We ran r²SCAN+rVV10 on triclinic SnCuH2F8 [P-1] and found that its mh at 4° to [001] is 17 m0. We ran r²SCAN+U+rVV10 on tetragonal francium manganese chloride Fr2MnCl4 [I4/mmm] and found that its effective mass of holes in the a–b plane is 9.1 m0 and its hole effective mass along the c axis is 13 m0. We ran r²SCAN+rVV10 on tetragonal rubidium magnesium bismuth antimonide RbMg4BiSb2 [P4/mmm] and found that its effective mass of holes in the a–b plane is 1.1 m0 and its hole effective mass along the c axis is 0.35 m0. We ran r²SCAN+rVV10 on CaPb3Br8 [R-3m] and found that its effective mass of holes in the a–b plane is 1.2 m0 and its hole effective mass along the c axis is 1.8 m0. We ran r²SCAN+rVV10 on orthorhombic rubidium potassium platinum sulfide RbKPtS2 [Imm2] and found that its hole effective mass along the a axis is 0.76 m0, its m*h,b is 1.6 m0 and its hole effective mass along the c axis is 18 m0. When rhombohedral MgMnC2O6 [R-3] is calculated with r²SCAN+U, the effective mass of holes in the a–b plane is 5.9 m0. We ran r²SCAN+rVV10 on NaIn2NpBr6 [R3] and found that its hole effective mass along the c axis is 20 m0. When orthorhombic strontium copper chromium sulfide SrCuCrS3 [Cmcm] is calculated with r2SCAN, the hole effective mass along the a axis is 0.41 m0, the hole effective mass along the c axis is 1.9 m0 and the m*h,b is 4.3 m0. When monoclinic silver hafnium telluride Ag2HfTe3 [P21/m] is calculated with r²SCAN+rVV10, the m*h,b is 0.24 m0, the hole effective mass along a direction 3° from [101] is 3.4 m0 and the hole effective mass along a direction 16° from [10−1] is 26 m0. When monoclinic SnN2H6F4 [P21/c] is calculated with r²SCAN+rVV10, the m*h,b is 2.3 m0, the hole eff. mass (4° from a) is 10 m0 and the valence-band hole effective mass at an angle of 4° to the reciprocal axis c* is 27 m0. We ran r²SCAN+rVV10 on Tl4La3NpS8 [R-3m] and found that its effective mass of holes in the a–b plane is 2.5 m0. We ran r²SCAN+rVV10 on C8H7NO3 [Pc] and found that its hole effective mass along the a axis is 5.2 m0 and its m*h,b is 6.4 m0. We ran r²SCAN+U+rVV10 on monoclinic cesium chromium tin chloride Cs3Cr2SnCl9 [C2] and found that its m*h,b is 0.70 m0, its mh at 7° to [001] is 0.86 m0 and its mh at 7° to the (100) plane normal is 1.9 m0. When rhombohedral LaNaPo2 [R-3m] is calculated with r²SCAN+rVV10, the effective mass of holes in the a–b plane is 1.5 m0 and the hole effective mass along the c axis is 0.46 m0. We ran r²SCAN+rVV10 on PtSnS4 [C2/m] and found that its mh at 3° to the (100) plane normal is 0.49 m0, its m*h,b is 0.82 m0 and its mh at 3° to [001] is 1.7 m0. We ran r2SCAN on orthorhombic calcium bismuth tantalate and found that its hole effective mass along the c axis is 3.8 m0, its m*h,b is 5.4 m0 and its hole effective mass along the a axis is 7.7 m0.